{"compound": "Fe5Ti3O12", "space_group": "P1", "method": "r2SCAN+U", "calculated dE_g^dir/d ln V [eV]": 1.40, "logarithmic volume derivative of the magnetic moment": 0.09, "modulus of hydrostatic compression [GPa]": 187}
{"compound": "BeP2O6", "space_group": "C2221", "method": "r2SCAN", "calculated dE_g^dir/d ln V [eV]": -3.93, "modulus of hydrostatic compression [GPa]": 72.1}